{"formula": "6R-lead iodide", "case": "nanosheet, 3 ML", "xc": "revPBE+D3(BJ)", "cleavage energy [J/m²]": 0.29}
{"formula": "Tl4ZnBr2Cl4", "sg": "Pmn21", "xc": "HSE06", "theoretical least direct gap [eV]": 3.29, "theoretical band gap with spin-orbit coupling [eV]": 3.06}